r2SCAN+rVV10 predicts that Pa2N3Cl in C2/m (at 300 K) has a phonon frequency below which 50% of the heat is carried of 47 cm⁻¹ and a phonon frequency below which 90% of the heat is carried of 187 cm⁻¹.
GGA-PBEsol predicts that Ta substituting for V in VCo7 in Fm-3m (1 in 4) (remark: doubtful) has a density of electronic states g(E) within roughly 0.4 eV on either side of the Fermi level of 1.216 states/eV per atom, a spin polarisation in the vicinity of the Fermi level of -35.37 %, a total magnetic moment per cell of 32.41 Bohr magnetons and a maximum atom-resolved spin moment of 1.644 Bohr magnetons.
r2SCAN+U predicts that Ta2FeCa2O8 in C2/c, No. 15 has an elastic constant C46 of 1.9 GPa.
r2SCAN+rVV10 with HSE06 band edges predicts that H(i) in Ag3K3As2 in R-3m, No. 166 has a zero-phonon line for hole capture in charge state -1 of 1.07 eV, a dFC (hole capture, initial charge state -1) of 0.16 eV, a PL peak position for radiative hole capture by the -1 charge state of 0.91 eV and a PL band width W(300 K) for hole capture by the -1 state of 0.21 eV.
r²SCAN predicts that AlPdHf in Pnma, No. 62 has a N_5d(EF) of Hf in states/(eV·Hf atom) of 0.97, a N_4d(EF) of Pd in states/(eV·Pd atom) of 0.17 and a N_3p(EF) of Al in states/(eV·Al atom) of 0.34.
r²SCAN predicts that scheelite-type AgIO4 has an εs of 10.
r²SCAN predicts that GdB3F12 in P6_3/m, No. 176 has an energy separation to the next valence band of the same spin of 0.00 eV and an E_VBM − E_VBM(opposite spin) of 0.02 eV.
PET-OMAD-S (machine-learned potential) predicts that YO2 in P-1, No. 2 (remark: without LO-TO splitting) has a maximum zone-center phonon frequency (no LO-TO splitting) of 1010 cm⁻¹.
r2SCAN+rVV10 gives PtP2O6F2(01-13) surface in P-3, No. 147 (F termination above a half-occupied layer of O, P, O, O, F, Pt and O) a specific surface energy of 0.4 J/m^2.
r²SCAN gives GaCr2V in P4_2/mmc, No. 131 a nearest-neighbour spacing d(V–V) of 2.34 angstrom, a nearest-neighbour spacing d(Cr–Cr) of 2.40 angstrom and a Cr–Ga nearest-neighbor distance of 2.63 angstrom.
r²SCAN gives scheelite-type NaLaMo2O8 in I-4 a n(La 5d) per atom summed over filled states of 1.0, an occupied La 5d band center relative to the valence band maximum of -2.78 eV, a n(La 4f) per atom summed over filled states of 0.2, an occupied La 4f band center relative to the valence band maximum of -1.73 eV, a n(Mo 4d) per atom summed over filled states of 3.4 and an occupied Mo 4d band center relative to the valence band maximum of -3.63 eV.
r²SCAN predicts that SnLa2MgO6 in R-3, No. 148 has a lowest optical-branch frequency at the BZ center (negative for an imaginary mode) of -29.34 cm⁻¹.
r2SCAN shifted to the HSE06 gap gives NaBa3BiO6 in R-3c a threshold energy for direct absorption of 1 per micrometer of 3.84 eV, a theoretical excess of the optical onset over the energy gap of 0.32 eV, a threshold energy for direct absorption of 10 per micrometer of 4.16 eV, a direct optical absorption coefficient α at λ = 589 nm of 0.00 per μm and a maximum theoretical PV efficiency for a 0.5-micrometer-thick absorber (direct absorption only) of 0.2 %.
r2SCAN, against HSE06's band edges predicts that Mn(i) in black ZnP2 has a donor level below the CBM of 0.34 eV and an energy separation between the deepest defect level and the nearest band edge of 0.34 eV.
r²SCAN gives MoNiO3 in P-1, No. 2 an average volume per atom of 10 A^3/atom.
r2SCAN shifted to the HSE06 gap predicts that Cs2SrCeO4 in P2/m has a refractive index n (λ → ∞) of 1.90, a high-frequency relative permittivity of 3.62, a 589 nm refractive index of 1.95, a Δn(λ → ∞) of 0.114, a birefringence (λ = 589 nm) of 0.126 and an Abbe number Vd of 28.